First-principles data

With r2SCAN+rVV10 shifted to the HSE06 gap, we obtain for Br2Cl2Rb2Sn [I4/mmm, #139] a RI at 589 nm (polarization ⊥ c) of 2.38 and a refractive index along the c axis at 589 nm of 1.98.
With r2SCAN shifted to the HSE06 gap, we obtain for GdO12Ta4 [Pm, #6] a refractive index (589 nm, nearly ⊥ ab plane) of 1.87, an index of refraction at 589 nm along a principal axis tilted 7° from a of 2.22 and an index of refraction along b at a wavelength of 589 nm of 2.63.